Computed values

crystal, symmetry, theory, remark, result
CsKCa2Sb2, P4mm, optB88-vdW, -, unit cell volume 247.6 Å³; number of formula units Z 1; volume per atom 41.26 Å³
Bi₂SbTe₃, "P-3m1, trigonal", r2SCAN+rVV10, -, unit cell volume (Z = 2) 410.0 Å³
AgCu₂PS₄, "Pmn2₁, orthorhombic", GGA-PBEsol, -, unit cell volume 286.9 Å³; number of atoms in the cell 16
NiIn₂, "Fm-3m, cubic", OFR2, -, unit cell volume (Z = 4) 230.6 Å³
CaAu₆Ge₂, "P4/mmm, tetragonal", r²SCAN, -, unit cell volume (9 atoms) 172.6 Å³
SrCaCdI6, P312, rVV10, -, unit cell volume (Z = 1) 365.2 Å³
CaTeO3, Pnma, r²SCAN, -, unit cell volume 301.2 Å³; number of atoms in the cell 20; volume per atom 15.06 Å³
copper antimony diselenide, "P3m1, trigonal", GGA-PBEsol, -, unit cell volume 100.1 Å³; number of atoms in the cell 4
Na₁₂Hg, "Im-3, cubic", r²SCAN, -, unit cell volume 903.2 Å³; number of formula units Z 2
HfTaCuAl₃, "R3m, rhombohedral", r²SCAN, -, unit cell volume (hexagonal axes) 280.8 Å³; number of formula units Z 3
magnesium cyanamide, "R-3m, rhombohedral", r2SCAN+rVV10, -, "unit cell volume (hexagonal axes, Z = 3) 129.0 Å³; volume per atom 10.75 Å³"
Na₄Ag₂I₅Cl, "C2/m, monoclinic", MACE-MPA-0 (machine-learned potential), -, unit cell volume (24 atoms) 763.8 Å³
YTaIr2Sb2, Pmn21, HSE, -, unit cell volume 254.2 Å³; number of formula units Z 2
SrPd₅Se, "P4/mmm, tetragonal", r²SCAN, -, unit cell volume 126.1 Å³; number of formula units Z 1
MgCd₂Zn₂Te₅, "I-4m2, tetragonal", GGA-PBEsol, -, unit cell volume 628.0 Å³; number of formula units Z 2; volume per atom 31.40 Å³
MnPd₂, "Immm, orthorhombic", MACE-MPA-0 (machine-learned potential), not the ground state, unit cell volume (Z = 2) 92.27 Å³
HfRu2NiSi4, Pm, GGA-PBEsol, -, unit cell volume (Z = 1) 112.9 Å³; volume per atom 14.12 Å³
HfRu₂In₂, "I4/mmm, tetragonal", r²SCAN, -, unit cell volume (Z = 2) 177.0 Å³
tetragonal rutile tin dioxide, -, GGA-PBE, -, unit cell volume (Z = 2) 74.97 Å³
Cs₅HBr₂F₂, "C2/m, monoclinic", r2SCAN-L, -, unit cell volume 705.8 Å³; number of atoms in the cell 20; volume per atom 35.29 Å³
SrZr3O6, R32, GGA-PBEsol, -, "unit cell volume (hexagonal axes, Z = 3) 390.7 Å³; volume per atom 13.02 Å³"
LaLuGa₂O₆, "I-42m, tetragonal", SevenNet-l3i5 (machine-learned potential), -, unit cell volume (Z = 2) 230.0 Å³; volume per atom 11.50 Å³
lanthanum sulfide, "R-3c, rhombohedral", LDA, -, "unit cell volume (hexagonal axes, Z = 6) 836.9 Å³"
AgCu₂Al₂, "R3m, rhombohedral", EAM (force field), -, "unit cell volume (hexagonal axes, Z = 3) 225.1 Å³"
Cu₂U₃S₇, "P6₃, hexagonal", r²SCAN, -, unit cell volume (24 atoms) 475.2 Å³
ordered In₀.₂₅Al₀.₇₅As, "Pmm2, orthorhombic", LDA, -, unit cell volume 188.9 Å³; number of atoms in the cell 8
lutetium nickel borocarbide, "I4/mmm, tetragonal", GGA-PBE, -, unit cell volume 127.4 Å³; number of formula units Z 2
RuIrSi₂, "P2₁, monoclinic", r²SCAN, -, unit cell volume (Z = 2) 105.6 Å³; volume per atom 13.20 Å³
LaCrCl₆, "Fm-3m, cubic", HSE, -, unit cell volume (Z = 4) 1071 Å³
TiTeS, "P-3m1, trigonal", r2SCAN+rVV10, -, unit cell volume 137.3 Å³; number of atoms in the cell 6
BaHo₂ZnO₅, "Pnma, orthorhombic", BLYP, -, unit cell volume (Z = 4) 522.7 Å³
Ba₂Pt₃CuSn₄, "P-4m2, tetragonal", GGA-PBEsol, -, unit cell volume 234.6 Å³; number of formula units Z 1